Simulation summary

barium manganese tantalum oxide Ba4MnTaO8 (space group Cmmm) by r2SCAN+U => electron effective mass along [100] 0.96 m_e, electron m* (∥ c) 0.97 m_e, conduction-band effective mass along b 33 m_e